Simulation summary

Calculations on Cs2LiPt3Ga4 [I4/mmm] with PBE yield a M_tot per f.u. of 0.00 μB.
Calculations on Tb₂Ni₂Sn [No. 127] with r2SCAN (remark: other calculations of this phase find no net moment) yield a net moment per formula unit of 12.40 μB.
With r²SCAN+rVV10, we obtain for paraelectric SbSI [Pnma] a M_tot per f.u. of 0.00 μB.
With r2SCAN, we obtain for YPaO4 [Fd-3m] a M_tot per f.u. of 0.00 μB.
Calculations on LiSrLaH₆ [No. 216] with r2SCAN yield a magnetic moment of 0.00 μB per formula unit.
Calculations on Sc₂AlMoO₆ [No. 146] with r²SCAN+U yield a magnetic moment per formula unit of 0.00 μB.
Calculations on Ag₃P₂S₈ [No. 164] with r²SCAN+rVV10 yield a magnetic moment per formula unit of 2.88 μB.
With PBEsol, we obtain for MgZr₃Co₃Ru [No. 8] (remark: another spin order may be lower) a magnetic moment of 1.04 μB per formula unit.
With r²SCAN+rVV10, we obtain for Ga₃S₄ [No. 215] a total spin moment per formula unit of 0.00 μB.
Calculations on Na₇Cr₅O₁₂ [No. 12] with PBE+U (remark: another spin order may be lower) yield a magnetic moment of 13.01 μB per formula unit.
With r²SCAN+rVV10, we obtain for K₂Ge₂Te₃ [No. 198] a total spin moment of 0.00 μB/formula unit.
Calculations on zirconium silicon telluride (ZrSiTe) [No. 164] with r²SCAN+rVV10 yield a total magnetic moment of 0.00 μB/formula unit.
Calculations on TiNiP₂ [No. 62] with r2SCAN yield a M_tot per f.u. of 0.00 μB.
With r2SCAN, we obtain for Hf₃Re₂Au [No. 123] a magnetic moment per formula unit of 0.00 μB.
With PBEsol, we obtain for Ta₂Ni₉Be [No. 164] a net moment per formula unit of 0.00 μB.
With MVS, we obtain for Ru₂RhCo₄ [No. 8] (remark: another spin order may be lower) a M_tot per f.u. of 8.43 μB.
With HSE06, we obtain for Fe₃Mn₂Pt₄Cu₃ [No. 10] (remark: another spin order may be lower) a total spin moment of 12.58 μB/formula unit.
Calculations on Co₃Si₂ [No. 166] with v2-sregTM (remark: another spin order may be lower) yield a magnetic moment of 1.20 μB/formula unit.
Calculations on MgTaCo₂ [No. 225] with LDA yield a total spin moment per formula unit of 0.00 μB.
Calculations on FeMnPtAu₅ [No. 25] with optB88-vdW (remark: another spin order may be lower) yield a M_tot per f.u. of 7.07 μB.
With r²SCAN+rVV10, we obtain for Co3Ag3Sb4 [Pm] (remark: the magnetic order is undecided) a total magnetic moment per formula unit of 0.01 μB.
Calculations on manganese diselenide (MnSe₂) [No. 205] with LDA (remark: other calculations of this phase find no net moment) yield a net magnetic moment of 1.03 μB/formula unit.
Calculations on BaSr2AlO4F [I4/mcm] with r2SCAN yield a magnetic moment of 0.00 μB per formula unit.
Calculations on RhO2H [Pnnm] with r²SCAN+D4 yield a total magnetic moment of 0.00 μB/formula unit.